Calculated properties

AuInSn in F-43m | DFT-r2SCAN | reflectance at 450 nm 64 % | reflectance at 550 nm 78 % | reflectance at 633 nm 74 % | reflectance at 650 nm 73 %
La2ZnP4 in P-4m2 | DFT-r2SCAN | reflectance at 450 nm 35 % | reflectance at 550 nm 31 % | reflectance at 633 nm 32 % | reflectance at 650 nm 33 %
TiScN$_2$ in R$\bar{3}$m | DFT-r2SCAN | reflectance at 450 nm 19 % | reflectance at 550 nm 19 % | reflectance at 633 nm 25 % | reflectance at 650 nm 35 %
Be$_{12}$Pt in I4/mmm | DFT-r2SCAN | reflectance at 450 nm 43 % | reflectance at 550 nm 43 % | reflectance at 633 nm 46 % | reflectance at 650 nm 47 %
AlMn$_4$Ti$_5$ in P4/mmm | DFT-r2SCAN | reflectance at 450 nm 52 % | reflectance at 550 nm 53 % | reflectance at 633 nm 54 % | reflectance at 650 nm 54 %
Ti4GaP in P4/mcc | DFT-r2SCAN | reflectance at 450 nm 48 % | reflectance at 550 nm 55 % | reflectance at 633 nm 55 % | reflectance at 650 nm 55 %
Mg4IrAg2 in R-3m | DFT-r2SCAN | reflectance at 450 nm 65 % | reflectance at 550 nm 66 % | reflectance at 633 nm 60 % | reflectance at 650 nm 58 %
AgPt$_2$Mg in I4/mmm | DFT-r2SCAN | reflectance at 450 nm 52 % | reflectance at 550 nm 56 % | reflectance at 633 nm 63 % | reflectance at 650 nm 64 %
Ag$_2$CuMg$_3$ in P4/mmm | DFT-r2SCAN | reflectance at 450 nm 82 % | reflectance at 550 nm 81 % | reflectance at 633 nm 69 % | reflectance at 650 nm 68 %
Mg6Rh5Ga in Immm | DFT-r2SCAN | reflectance at 450 nm 54 % | reflectance at 550 nm 65 % | reflectance at 633 nm 67 % | reflectance at 650 nm 67 %
ScPd4In3 in I4/mmm | DFT-r2SCAN | reflectance at 450 nm 47 % | reflectance at 550 nm 52 % | reflectance at 633 nm 51 % | reflectance at 650 nm 52 %
BiZnPt$_6$ in P4/mmm | DFT-r2SCAN | reflectance at 450 nm 66 % | reflectance at 550 nm 62 % | reflectance at 633 nm 63 % | reflectance at 650 nm 63 %
SnNbTiN in P$\bar{6}$m2 | DFT-r2SCAN | reflectance at 450 nm 53 % | reflectance at 550 nm 47 % | reflectance at 633 nm 55 % | reflectance at 650 nm 57 %
Ni$_2$MgSi in P6$_3$/mmc | DFT-r2SCAN | reflectance at 450 nm 43 % | reflectance at 550 nm 60 % | reflectance at 633 nm 61 % | reflectance at 650 nm 60 %
Ac4AuS7 in C2/m | r2SCAN+rVV10 | reflectance at 450 nm 23 % | reflectance at 550 nm 21 % | reflectance at 633 nm 18 % | reflectance at 650 nm 18 %
Cu$_9$Y$_2$Ca in R$\bar{3}$m | DFT-r2SCAN | reflectance at 450 nm 53 % | reflectance at 550 nm 65 % | reflectance at 633 nm 68 % | reflectance at 650 nm 69 %
Mo$_5$W$_3$ in Pmm2 | DFT-r2SCAN | reflectance at 450 nm 59 % | reflectance at 550 nm 58 % | reflectance at 633 nm 58 % | reflectance at 650 nm 58 %
Sr2Cu5Al5 in Pmmm | DFT-r2SCAN | reflectance at 450 nm 58 % | reflectance at 550 nm 60 % | reflectance at 633 nm 59 % | reflectance at 650 nm 59 %
MoNbTa$_4$ in C2/m | DFT-r2SCAN | reflectance at 450 nm 50 % | reflectance at 550 nm 48 % | reflectance at 633 nm 51 % | reflectance at 650 nm 52 %
Au$_4$La in I4/mmm | DFT-r2SCAN | reflectance at 450 nm 41 % | reflectance at 550 nm 60 % | reflectance at 633 nm 69 % | reflectance at 650 nm 69 %
In$_3$AuPd$_2$Y$_3$ in P$\bar{6}$2m | DFT-r2SCAN | reflectance at 450 nm 49 % | reflectance at 550 nm 56 % | reflectance at 633 nm 53 % | reflectance at 650 nm 52 %
TaTi$_2$ZrN$_4$ in P2/m | DFT-r2SCAN | reflectance at 450 nm 63 % | reflectance at 550 nm 84 % | reflectance at 633 nm 90 % | reflectance at 650 nm 90 %
stibiopalladinite (Pd$_5$Sb$_2$) | DFT-r2SCAN | reflectance at 450 nm 48 % | reflectance at 550 nm 54 % | reflectance at 633 nm 59 % | reflectance at 650 nm 60 %
CuZr$_3$S in Cmcm | DFT-r2SCAN | reflectance at 450 nm 46 % | reflectance at 550 nm 52 % | reflectance at 633 nm 53 % | reflectance at 650 nm 54 %
AlAu$_4$Ti$_3$ in I4/mmm | DFT-r2SCAN | reflectance at 450 nm 43 % | reflectance at 550 nm 48 % | reflectance at 633 nm 53 % | reflectance at 650 nm 54 %
Pd$_6$Y$_2$B in R$\bar{3}$m | DFT-r2SCAN | reflectance at 450 nm 49 % | reflectance at 550 nm 52 % | reflectance at 633 nm 52 % | reflectance at 650 nm 51 %
Y4Pd2O in P21/m | DFT-r2SCAN | reflectance at 450 nm 37 % | reflectance at 550 nm 42 % | reflectance at 633 nm 51 % | reflectance at 650 nm 53 %
Y2RuAl4Ge2 in I4/mmm | DFT-r2SCAN | reflectance at 450 nm 42 % | reflectance at 550 nm 43 % | reflectance at 633 nm 46 % | reflectance at 650 nm 48 %
AlZnTa$_2$ in Amm2 | DFT-r2SCAN | reflectance at 450 nm 47 % | reflectance at 550 nm 52 % | reflectance at 633 nm 50 % | reflectance at 650 nm 50 %
Pt2SnBi3 in Pm | r2SCAN+rVV10 | reflectance at 450 nm 63 % | reflectance at 550 nm 61 % | reflectance at 633 nm 59 % | reflectance at 650 nm 60 %
Pt$_6$RhMo in C2/m | DFT-r2SCAN | reflectance at 450 nm 70 % | reflectance at 550 nm 74 % | reflectance at 633 nm 76 % | reflectance at 650 nm 76 %
Ga$_2$Mg$_3$Ba$_2$ in C2/m | DFT-r2SCAN | reflectance at 450 nm 52 % | reflectance at 550 nm 54 % | reflectance at 633 nm 50 % | reflectance at 650 nm 49 %